Computed values

At the DFT (PBE) level, InAl2As2Sb (space group P3m1) shows a cell volume of 165.2 Å³ and a number of formula units Z of 1.
According to r2SCAN meta-GGA, SrZn(CN2)2 (space group Cmc21) has a cell volume of 457.3 Å³ and a number of formula units Z of 4.
At the r2SCAN meta-GGA level, ZrSc2Ti3Sn3 (space group Amm2) shows a cell volume of 381.0 Å³ and a number of atoms in the cell of 18.
According to r2SCAN meta-GGA, Hf3ZrSn2C2 (space group P3m1) has a cell volume (8 atoms) of 140.0 Å³.
According to r2SCAN+rVV10, K2NaUSe4 (space group P2/m) has a cell volume (8 atoms) of 231.7 Å³ and a volume per atom of 28.96 Å³.
At the DFT (PBEsol) level, ordered PbGe0.5Sn0.5 (space group R-3m) shows a cell volume (hexagonal axes) of 836.1 Å³ and a number of atoms in the cell of 24.
According to DFT (PBEsol), NpAsS (space group P4/nmm) has a cell volume of 114.3 Å³, a number of atoms in the cell of 6 and a volume per atom of 19.05 Å³.
According to r2SCAN meta-GGA, ScIrZnGa (space group F-43m) has a cell volume (16 atoms) of 241.0 Å³.
According to DFT (PBEsol), Y6Ni6AlGa2 (space group Immm) has a cell volume (30 atoms) of 538.0 Å³.
According to DFT (PBEsol), Sc5HfMn4 (space group P4/mmm) has a cell volume of 171.4 Å³ and a number of formula units Z of 1.
At the r2SCAN meta-GGA level, Gd2Ni (space group I4/mcm) shows a cell volume (12 atoms) of 290.8 Å³.
According to r2SCAN+rVV10, Zn2BeSe3 (space group Cc) has a cell volume of 492.7 Å³ and a number of atoms in the cell of 24.